Calculated properties

* KBaAs in P63/mmc, No. 194: WC cell volume V (Z = 2) 194.3 Å³
* BaZnSn in P63/mmc, No. 194: DFT-r2SCAN cell volume (Z = 2) 190.2 Å³